Computed values

Ca2Nb2O7(110)/HfSe3(001) heterostructure | r2SCAN+rVV10 with HSE06 band edges | valence band discontinuity ΔEv (positive if higher in Ca2Nb2O7): -0.22 eV | conduction band discontinuity ΔEc (positive if higher in Ca2Nb2O7): 1.88 eV
Ti2TaB4 in Immm | r²SCAN | Ti 3d contribution to N(EF) in states per eV per Ti atom: 0.62 | Ta 5d contribution to N(EF) in states per eV per Ta atom: 0.36 | B 2p contribution to N(EF) in states per eV per B atom: 0.063
Al2GeO4 in Ama2, holes | r2SCAN+SOC | thermoelectric power (TEP) at 900 K with doping of 1e+18 per cubic centimetre: 813 μV/K | thermoelectric power (TEP) at 900 K with doping of 1e+19 per cubic centimetre: 614 μV/K | thermoelectric power (TEP) at 900 K with doping of 1e+20 per cubic centimetre: 416 μV/K | thermoelectric power (TEP) at 900 K with doping of 1e+21 per cubic centimetre: 220 μV/K
LaYO2Te in I4mm | LDA (VWN) | hole effective mass (harmonic mean over directions): 0.462 m0
Ir4InSb12 in Im-3 | r²SCAN | ratio of absorption cross-section to particle volume for a small sphere suspended in water at wavelengths of 400 to 700 nm: 6.0 μm²/μm³ | ratio of absorption cross-section to particle volume for a small sphere suspended in water at wavelengths of 700 to 1350 nm: 1.7 μm²/μm³
manganese(IV) selenite (Mn(SeO3)2) in P2_1/c, T = 600 K | r2SCAN+U | upper cut-off frequency enclosing 50% of the integrated spectral thermal conductivity κ(ω) for 100 nm grains: 70 cm-1 | upper cut-off frequency enclosing 90% of the integrated spectral thermal conductivity κ(ω) for 100 nm grains: 215 cm-1
AlSbO3 in P212121 | r2SCAN+rVV10 shifted to the HSE06 gap | lowest photon energy with direct absorption coefficient α_dir ≥ 1 μm⁻¹: 5.25 eV | theoretical absorption onset relative to the band gap: 0.06 eV | lowest photon energy with direct absorption coefficient α_dir ≥ 10 μm⁻¹: 5.35 eV | direct-transition absorption coefficient α(589 nm): 0.00 per μm | ideal solar cell efficiency for a 0.5 μm thick absorber with direct absorption only: 0.0 %
zinc cyanamide (ZnCN2) in I-42d, (116) surface | r²SCAN | surface energy σ: 0.54 J m-2